DFT results

## Li2Ti6O13 (space group C2/m)
r2SCAN results
bulk modulus: 141 GPa

## Zr3AuZn2 (space group P4/mmm)
r2SCAN results
bulk modulus: 122 GPa

## Bi3BS6 (space group Cmc21)
r2SCAN results
bulk modulus: 54 GPa

## Ta7Ru (space group Im-3m)
r2SCAN results
bulk modulus: 215 GPa

## Ni5Ge3 (space group C2/c)
r2SCAN results
bulk modulus: 177 GPa

## BaNiF4 (space group Cmc21)
r2SCAN+U results
bulk modulus: 63 GPa

## Hf4Co3Rh (space group R-3m)
r2SCAN results
bulk modulus: 161 GPa

## YHfF7 (space group P21)
r2SCAN results
bulk modulus: 54 GPa